Crystal & Symmetry & Theory & Result \\
\hline
Sc6Sn2N & Fm-3m & DFT-r2SCAN & conventional cell volume 722.5 Å³; number of formula units Z 4 \\
ZrPdAl & P-62m & DFT-r2SCAN & conventional cell volume 159.3 Å³; number of atoms in the cell 9; volume per atom 17.70 Å³ \\
HoCoGa$_{3}$Ge & I4mm, No. 107 & r2SCAN+rVV10 & volume of the conventional unit cell (24 atoms) 403.7 Å³; volume per atom 16.82 Å³ \\
Hf$_{4}$Ag$_{3}$AuCu$_{16}$ & P-43m, No. 215 & MACE-MPA-0 (machine-learned potential) & cell volume V 338.1 Å³; number of atoms in the cell 24 \\
CsPt$_{2}$In & I-42d, No. 122 & DFT-r2SCAN & unit-cell volume (16 atoms) 475.8 Å³ \\
Ga$_{7}$P$_{4}$Sb$_{3}$ & R3m, No. 160 & PET-OMAD-S (machine-learned potential) & cell volume (hexagonal axes) 985.4 Å³; number of formula units Z 3 \\
CdInBiTe & R3m, No. 160 & DFT-r2SCAN & unit-cell volume (hexagonal axes, Z = 3) 443.8 Å³ \\
NiPt$_{5}$Zn$_{6}$ & P2/m, No. 10 & DFT-r2SCAN & cell volume (Z = 1) 165.4 Å³ \\
In3Ga3AsP5 & Pm & DFT-r2SCAN & volume of the unit cell (24 atoms) 588.0 Å³; volume per atom 24.50 Å³ \\
BaSrCa$_{2}$Zn$_{2}$Te$_{6}$ & Amm2, No. 38 & DFT (LDA) & unit cell volume 706.8 Å³; number of formula units Z 2 \\
BaSrCa2Au4In4 & C2/m & DFT-PBEsol & unit cell volume (24 atoms) 614.6 Å³ \\
Ac$_{3}$Au$_{2}$Si$_{2}$ & C2/m, No. 12 & DFT-r2SCAN & volume of the unit cell (Z = 4) 788.5 Å³ \\